Calculated properties

rocksalt EuO by r²SCAN+U → Curie temp. 146 K, MFA critical temperature Tc 177 K, Curie–Weiss temperature 177 K; vs experiment: Curie temperature = 69 K (rock-salt, bulk), Curie-Weiss temperature = 74 K (rock salt)